At the PET-OMat-S (machine-learned potential) level, orthorhombic AgCu5Ti4 (space group Cmmm) shows a volume of 14.6 Å³/atom.
According to r²SCAN+rVV10, monoclinic AgK2Se8U3 (space group Cm) has a volume of 32.2 Å³/atom.